Simulation summary

r2SCAN run on Ta8Nb (I4/mmm) finished: total spin moment per formula unit = 0.00 μB
r2SCAN run on hexagonal Ti₅Sn₃S (P6₃/mcm) finished: total magnetic moment = 0.00 μB/formula unit
r2SCAN run on Sr2HfZn (Cmcm) (remark: the magnetic order is undecided) finished: net moment per formula unit = 0.26 μB
r2SCAN run on orthorhombic Sr₂ZnSiS₅ (Pnma) finished: magnetic moment = 0.00 μB/formula unit
PBEsol run on rhombohedral Co₃RuGeSi₃ (R3) (remark: another spin order may be lower) finished: magnetic moment = 0.92 μB/formula unit
AM05 run on filled skutterudite CeFe₄P₁₂ (Im3̄) finished: net magnetic moment = 0.00 μB per formula unit
r2SCAN run on Dy2Pt2O7 (Imma) (remark: 4f moments left out) finished: magnetic moment per formula unit = 0.00 μB
r2SCAN run on TiPd5Zn4 (P4/mmm) finished: net magnetic moment = 0.00 μB/formula unit
HISS run on rhombohedral RbErTe₂ (R3̄m) (remark: other calculations of this phase find no net moment) finished: net magnetic moment = 3.0 μB/formula unit
r2SCAN run on hexagonal NdPd₂Pt₃ (P6/mmm) (remark: 4f moments left out) finished: magnetic moment per formula unit = 0.00 μB
r2SCAN run on hexagonal TiV₂CN₂ (P6̄m2) (remark: another spin order may be lower) finished: net magnetic moment = 1.84 μB per formula unit
r2SCAN run on trigonal CeTi₂O₆ (P3̄1m) finished: magnetic moment = 0.00 μB per formula unit
r²SCAN+U+rVV10 run on monoclinic MnFeCl₄ (C2/m) finished: net moment = 1.00 μB per formula unit
r2SCAN run on Lu3GaC (Pm-3m) finished: magnetic moment per formula unit = 0.00 μB
r2SCAN run on BaCrNb4O8 (P4/m) finished: total spin moment per formula unit = 0.00 μB
r2SCAN run on tetragonal Mn₆FeIr (P4/mmm) finished: total spin moment = 8.9 μB/formula unit
r2SCAN run on LaMnFeC2 (I-4m2) finished: total spin moment per formula unit = 2.7 μB
r²SCAN0 run on triclinic Y₈MnAl₇O₂₄ (P1̄) (remark: the magnetic order is undecided) finished: total spin moment per formula unit = 4.0 μB
LDA run on tetragonal NaCuVN₂ (P4̄m2) (remark: another spin order may be lower) finished: magnetic moment = 0.63 μB per formula unit
r²SCAN+rVV10 run on orthorhombic hafnium carbodiimide (Pbcn) finished: net magnetic moment = 0.00 μB per formula unit
r²SCAN+rVV10 run on orthorhombic Sr₃Sb₄ (Fdd2) finished: magnetic moment = 0.00 μB per formula unit
HSE06 run on tetragonal K₂Ba₄AuBi₃ (I4/mmm) finished: magnetic moment = 0.00 μB/formula unit
r²SCAN+rVV10 run on LiIrSe2 (P-3m1) finished: total spin moment = 0.00 μB per formula unit
r²SCAN+rVV10 run on monoclinic Tl₂GeTe₃ (P2₁/c) finished: magnetic moment = 0.00 μB per formula unit
PBEsol run on hexagonal Fe₆In₂B (P6̄2m) (remark: another spin order may be lower) finished: total magnetic moment per formula unit = 13.74 μB
PBEsol run on Ti3Si (Cmcm) finished: total spin moment per formula unit = 0.00 μB
PBE run on Co15Au4Sb (P4/mmm) (remark: another spin order may be lower) finished: total magnetic moment = 24.08 μB/formula unit
r2SCAN run on orthorhombic CrMnAlC (Pmma) finished: magnetic moment per formula unit = 0.00 μB
rev-vdW-DF2 run on trigonal Ge₃TeS₂ (P3m1) finished: magnetic moment = 0.00 μB/formula unit
PBE run on cubic strontium diazenide (Pa3̄) finished: magnetic moment = 0.00 μB per formula unit
HSE06+D3 run on RbNaLiCuTe2 (P3m1) finished: net magnetic moment per formula unit = 0.00 μB
PBE run on U3IrSb4 (I-42d) finished: magnetic moment = 5.35 μB/formula unit